Formula	Theory	Mean linear thermal expansion at 300 K by r2SCAN [10⁻⁶/K]	Mean linear thermal expansion from 300 to 1000 K by r2SCAN [10⁻⁶/K]	Mean Grüneisen parameter at 300 K by r2SCAN	Thermal pressure coefficient at 300 K by r2SCAN [MPa/K]	observed
calcite-type ScBO<sub>3</sub>	r2SCAN, quasi-harmonic to first order	5.0	6.3	0.95	2.47	linear thermal expansion coefficient = 1.24 10⁻⁶/K (calcite type, in the basal plane, 298 K)